Task: estimate the r2SCAN result for CaRhCu4 (F-43m).
Answer: ε_2^inter(0.5 eV) 52, ε_2^inter(0.75 eV) 49, ε_2^inter(1 eV) 50, ε_2^inter(1.25 eV) 52, ε_2^inter(1.5 eV) 36 and ε_2^inter(2 eV) 19

Q: What does PBEsol give for LiMoCl6 (R-3)?
A: The calculated density is 2.965 g/cm3, the average nearest-neighbor distance is 2.348 Å, the a-axis length is 6.093 Å, the lattice parameter c is 16.49 Å and the mean bond length between the Li site and its 6 nearest neighbours is 2.538 Å.